DFT results

crystal	space group	theory	real part of the dielectric constant at a wavelength of 633 nm	imaginary dielectric function ε2(633 nm)
Ni2Pt2Cu	Immm	r2SCAN	-16	21